* Fe2B(211) deposited on TiSi2(010) (Fddd): r²SCAN+rVV10 work of separation W_sep 3.45 J m⁻², shortest interfacial contact distance 2.04 angstrom, work function difference (Fe2B minus TiSi2) 0.350 eV
* SrO(100) deposited on PbTi3O7(100): r²SCAN+rVV10 work of separation W_sep 1.36 J m⁻², shortest interfacial contact distance 1.82 angstrom, interfacial dipole energy -0.97 eV